Computed values

Sn4S7Se [R3m], under 6 GPa | PBEsol | volume 21.0 Å³ per atom
KCaCl3 [Cmcm] | r²SCAN+rVV10 | volume 26.9 Å³ per atom
ZnCuCa2 [P4/mmm] | r2SCAN | volume 23.2 Å³ per atom
Mg2Ge2As3P [C2] | r2SCAN | volume 23.9 Å³ per atom
Al5In2P5Sb2 [R3m] | PET-OMat-S (machine-learned potential) | volume 24.9 Å³ per atom
Mg2BeSiB2C2 [P3m1] | r2SCAN | volume 9.6 Å³ per atom
Al2Ni [I4/mcm] | HISS | volume 13.6 Å³ per atom
Nb4Pb2C3 [P-3m1] | r2SCAN | volume 16.5 Å³ per atom
Au5Si [P-62m] | r2SCAN | volume 17.1 Å³ per atom
Sn2SeS3 [R-3m], +2.4% biaxial strain in the (0001) plane | r2SCAN | volume 25.5 Å³ per atom
V2CrO4 [Imma] | r²SCAN+U | volume 10.7 Å³ per atom
Co3Ni2Cu [P4mm] | PBEsol | volume 10.5 Å³ per atom